crystal & symmetry & case & observed & theory & remark & result \\
\hline
orthorhombic GeO & Imm2, no. 44 & - & - & r²SCAN+rVV10 & - & nearest neighbours (Ge–O) 1.93 Å \\
tetragonal Cd2TeSe & I-42d, no. 122 & substitutional vanadium on the Cd site & - & r²SCAN+rVV10 with HSE06 band edges & - & transition level above valence band (+1/0) 1.06 eV; transition level below conduction band (+1/0) 0.41 eV \\
SrMg4Pt2 & P42/mnm & - & - & r²SCAN & - & absorption of a small sphere in water (400 to 700 nm) 25 μm²/μm³; absorption of a small sphere in water (700 to 1350 nm) 4.1 μm²/μm³ \\
YNbO4 & I41/amd & - & - & r²SCAN shifted to the HSE06 gap & - & onset of direct absorption at 1 per μm 6.08 eV; calculated onset above band gap 0.39 eV; onset of direct absorption at 10 per μm 6.48 eV; direct absorption at 589 nm 0.00 per μm; efficiency of an ideal solar cell 0.5 μm thick by direct absorption 0.0 % \\
orthorhombic Sr(OH)2 & Pnma, no. 62 & Cl_O, 4c site (0.37, 0.25, 0.87), most favorable growth conditions for this defect & - & r²SCAN with HSE06 band edges & - & formation energy with Fermi level in mid gap 1.22 eV \\
triclinic Er2Zn(SO4)2(TeO3)2 & P-1, no. 2 & - & - & r²SCAN & without LO-TO splitting & highest zone-center phonon frequency 1164 cm-1 \\
BiZrO4 & P-1 & at 300 K & - & r²SCAN & - & lattice thermal conductivity 2.3 W/(m K); isotopically pure lattice thermal conductivity 2.3 W/(m K); lattice thermal conductivity in 100 nm grains 1.9 W/(m K); lattice thermal diffusivity 0.94 mm²/s; isochoric heat capacity 2.50 MJ/(m³ K); heat capacity weighted anharmonic linewidth percent of frequency 3.2 \\
orthorhombic Au2Al (001) & Pnma, no. 62 & 13.3 Å thick layer & bulk Au2Al (phase not stated): band gap 0 eV (metallic, no gap) & HSE & - & calculated band gap 0.0 eV \\
Ta2V3Mo4 & C2/m & - & - & r²SCAN & - & net magnetic moment 0.0 μB/atom \\
orthorhombic Ga2InAsSb2 & Imm2, no. 44 & - & - & N12 & - & lowest optical phonon at the zone centre (negative if imaginary) 45.61 cm⁻¹ \\
tetragonal Cs3(SeO4)F & I4/mcm, no. 140 & - & - & r²SCAN+SOC & - & valence spin splitting 0.00 meV; valence spin splitting coefficient α 0.00 eV Å; conduction spin splitting 0.00 meV; conduction spin splitting coefficient α 0.00 eV Å \\
triclinic Cs6Ta5NbBrF35 & P1, no. 1 & - & - & r²SCAN+rVV10 & - & density 4.92 g/cm³ \\
trigonal Ba3La6CoCu2 & P-31m, no. 162 & - & - & HISS & - & calculated band gap 0.0 eV \\
cubic TmMg (100) on tetragonal Zn3P2 (001) & - & - & - & r²SCAN+rVV10 with HSE06 band edges & this method failed a lab check: a barrier's change between two metals on one substrate; 4f levels left out & electron barrier 0.36 eV; hole barrier 0.81 eV \\
trigonal KNiO6I & P312, no. 149 & - & - & HSE06+BSE & - & energy of the lowest bright exciton 2.679 eV; onset of strong absorption (10 per μm) 2.520 eV \\
orthorhombic Y4Bi3As & Cmmm, no. 65 & - & - & r²SCAN+rVV10 & - & bulk modulus 65 GPa \\
tetragonal Sc5Bi4Te & I4/m, no. 87 & - & - & r²SCAN+rVV10 & - & calculated band gap 0.0 eV \\
trigonal Y3PdIn2 & P-3m1, no. 164 & - & - & GGA-PBEsol & - & volume 24 Å³/atom \\
orthorhombic Ba3As2O & Pbam, no. 55 & - & - & r²SCAN+rVV10 & - & mean electron effective mass 0.90 m_e \\
tetragonal Sr2Au4Sn3Bi & P-4m2, no. 115 & - & - & r²SCAN & - & unscreened plasma energy of free electrons 4.33 eV; least unscreened plasma energy over polarisations 3.61 eV; lowest plasmon 11.59 eV; plasmonic quality −ε1/ε2 at 633 nm 0.34; sunlight absorbed by an opaque piece 38 %; daylight through a 10 nm film 33 % \\
orthorhombic CsAu2As & Cmcm, no. 63 & - & - & r²SCAN+rVV10 & - & energy above hull 56 meV/atom; cohesive energy 3.24 eV/atom; density 7.81 g/cm³; formation energy with spin-orbit coupling -0.358 eV/atom \\
WSSe on Mo0.25W0.75S2 & - & - & - & r²SCAN+rVV10 with HSE06 band edges & - & electron barrier from the lower sheet into the upper 0.558 eV \\
hexagonal MoPd3Pt3 & P63/m, no. 176 & - & - & r²SCAN & - & formation energy -0.2 eV/atom \\
MAX-phase V2GaC (0001)/orthorhombic MgSiN2 (010) & - & - & - & r²SCAN+rVV10 & this method failed a lab check: work of separation & work of separation 2.97 J/m² \\
orthorhombic Sr2ZnBi2 & Cmc21, no. 36 & - & - & GGA-PBEsol & - & lowest optical phonon at the zone centre (negative if imaginary) 43.20 cm⁻¹ \\
monoclinic Ba2SrPd9 & C2/m, no. 12 & - & - & r²SCAN & - & lattice constant a 9.562 Å; lattice constant b 5.521 Å; lattice constant c 9.654 Å \\
Ba3Ga3Si & Imm2 & (101) surface, ending in half a plane of Ba over Ga, Ba and Si & - & r²SCAN & - & work function 2.2 eV \\
chalcopyrite CuAlTe2 (001)/hexagonal MoTe2 (0001) & - & - & - & r²SCAN+rVV10 & - & work of separation 0.170 J/m²; shortest distance across 3.79 Å; interface dipole 0.0734 eV \\
rhombohedral Zn2In3MnS8 & R-3m, no. 166 & - & - & r²SCAN & - & volume 21 Å³/atom \\
ZrNiAl-type ErAgSn & - & - & - & r²SCAN & - & reflectance (450 nm) 51 %; reflectance (550 nm) 50 %; reflectance (633 nm) 48 %; reflectance (650 nm) 48 % \\
monoclinic Sn2Ge3C & Cm, no. 8 & C_i⁰, 30 atoms/cell & - & HSE & - & density of states within about 0.4 eV of the Fermi level 0.095 states/eV per atom \\
Sr2MnS3 & Pnma & at 300 K & - & r²SCAN & - & frequency below which heat is carried (50%) 51 cm-1; frequency below which heat is carried (90%) 123 cm-1 \\